Simulation summary

Formula & Symmetry & Method & E_f [eV atom⁻¹] \\
\hline
Sc2HfZnN & P4/mmm & PET-OMat-S (machine-learned potential) & -0.94 \\